{"compound": "monoclinic GaAlIn2Sb4", "space_group": "Cm", "method": "SevenNet-0 (machine-learned potential)", "unit cell volume [Å³]": 532.5, "number of formula units Z": 2}
{"compound": "tetragonal ZFO", "space_group": "I-42d", "method": "r2SCAN+U", "unit cell volume (28 atoms) [Å³]": 346.1}
{"compound": "orthorhombic LaGaO3", "space_group": "Pnma", "method": "r²SCAN", "unit cell volume (20 atoms) [Å³]": 237.4, "volume per atom [Å³]": 11.87}
{"compound": "SrAgSb", "space_group": "P-6m2", "method": "r²SCAN", "conventional cell volume (3 atoms) [Å³]": 87.76, "volume per atom [Å³]": 29.25}
{"compound": "L12 Cu3Pt", "method": "MS2", "unit-cell volume [Å³]": 49.23, "number of atoms in the cell": 4}
{"compound": "tetragonal V2MoRu", "space_group": "P4/mmm", "method": "GGA-PBEsol", "unit-cell volume (4 atoms) [Å³]": 53.97}
{"compound": "monoclinic Sr2BiCoO6", "space_group": "P21/c", "method": "r2SCAN+U", "volume of the unit cell [Å³]": 263.8, "number of formula units Z": 2, "volume per atom [Å³]": 13.19}
{"compound": "triclinic Cu3AgSn2S4Se2", "space_group": "P1", "method": "PET-OMAD-S (machine-learned potential)", "cell volume V (Z = 1) [Å³]": 257.6, "volume per atom [Å³]": 21.46}
{"compound": "cubic Ga3YN4", "space_group": "P-43m", "method": "GFN1-xTB (tight binding)", "cell volume [Å³]": 92.47, "number of atoms in the cell": 8}
{"compound": "tetragonal EuGe2P2", "space_group": "P42mc", "method": "PBE+U", "volume of the conventional unit cell (Z = 4) [Å³]": 473.4, "volume per atom [Å³]": 23.67}
{"compound": "triclinic CsRb3H4Se4", "space_group": "P1", "method": "AM05", "conventional cell volume [Å³]": 376.0, "number of atoms in the cell": 12}
{"compound": "trigonal WAlO4", "space_group": "P-3m1", "method": "r²SCAN", "unit cell volume [Å³]": 184.4, "number of atoms in the cell": 12, "volume per atom [Å³]": 15.37}
{"compound": "Al2TeS5", "space_group": "P1", "method": "r2SCAN+rVV10", "unit-cell volume (64 atoms) [Å³]": 1514}
{"compound": "orthorhombic ordered Mg0.5Hg0.5Te", "space_group": "Pmn21", "method": "r²SCAN", "cell volume [Å³]": 276.9, "number of atoms in the cell": 8}
{"compound": "tetragonal Tl2MgSnS4", "space_group": "I-42m", "method": "r²SCAN", "unit cell volume [Å³]": 410.4, "number of formula units Z": 2}
{"compound": "orthorhombic Ga2AlAs2Sb", "space_group": "Imm2", "method": "GGA-PBE", "volume of the conventional unit cell (12 atoms) [Å³]": 310.2, "volume per atom [Å³]": 25.85}
{"compound": "Cs2AgAuS2", "space_group": "Pmma", "method": "r2SCAN+rVV10", "volume of the conventional unit cell [Å³]": 385.8, "number of atoms in the cell": 12}
{"compound": "monoclinic CaBi2SiO6", "space_group": "Cc", "method": "r²SCAN", "unit cell volume (Z = 4) [Å³]": 577.2}
{"compound": "alpha-ThSi2-type LaSi2", "space_group": "I41/amd", "method": "r²SCAN", "unit-cell volume (Z = 4) [Å³]": 262.3}
{"compound": "monoclinic CoMnSe2", "space_group": "Pc", "method": "r2SCAN+rVV10", "cell volume [Å³]": 176.2, "number of formula units Z": 2}
{"compound": "cubic Ti6PtSb", "space_group": "Pm-3", "method": "r²SCAN", "conventional cell volume (8 atoms) [Å³]": 133.4, "volume per atom [Å³]": 16.67}
{"compound": "monoclinic CsSbP2O7", "space_group": "C2", "method": "r²SCAN", "unit cell volume (Z = 2) [Å³]": 387.2}
{"compound": "orthorhombic CuH2AsO4", "space_group": "Pna21", "method": "GGA-PBE", "unit cell volume [Å³]": 415.2, "number of formula units Z": 4}
{"compound": "trigonal SrMgAg2In2", "space_group": "P-3m1", "method": "PET-MAD-S 1.6 (machine-learned potential)", "volume of the conventional unit cell (Z = 1) [Å³]": 147.5}
{"compound": "cesium hexaiodostannate(IV) double perovskite", "method": "optB86b-vdW", "volume of the conventional unit cell (Z = 4) [Å³]": 1561}
{"compound": "monoclinic PdPtSn2S6", "space_group": "Cm", "method": "r2SCAN+rVV10", "unit-cell volume [Å³]": 468.1, "number of formula units Z": 2}
{"compound": "C54 titanium digermanide", "space_group": "Fddd", "method": "r2SCAN+rVV10", "unit cell volume [Å³]": 376.3, "number of formula units Z": 8, "volume per atom [Å³]": 15.68}
{"compound": "tetragonal cadmium aluminate", "space_group": "P-42m", "method": "HSE06", "unit-cell volume [Å³]": 92.21, "number of atoms in the cell": 7}
{"compound": "triclinic K4H4Te3S", "space_group": "P1", "method": "GGA-PBEsol", "cell volume V [Å³]": 314.7, "number of formula units Z": 1}
{"compound": "trigonal TlAu3Se2", "space_group": "P-3m1", "method": "HSEsol", "conventional cell volume [Å³]": 160.0, "number of formula units Z": 1, "volume per atom [Å³]": 26.66}
{"compound": "tetragonal Ge5Si", "space_group": "I-4m2", "method": "GGA-PBEsol", "conventional cell volume (Z = 2) [Å³]": 267.2}
{"compound": "cubic HgCd(CN)4", "space_group": "P-43m", "method": "r²SCAN", "unit cell volume [Å³]": 259.1, "number of atoms in the cell": 10}